Simulation summary

Task: estimate the r2SCAN meta-GGA result for a Sr2YTaO6(001) slab [I4/m].
Answer: surface energy 1.24 J/m2

Task: estimate the r2SCAN meta-GGA result for ordered AgGaSe1.5S0.5 [C2].
Answer: mean on site force constant (Ag) 47 N/m, mean on site force constant (Ga) 155 N/m, mean on site force constant (Se) 132 N/m and mean on site force constant (S) 141 N/m